At the r2SCAN level, a neutral V_Pr center in TiPrNaO4 (#129) (Pr-rich) shows a ΔM_tot (excluding 4f moments) of 1 Bohr magnetons.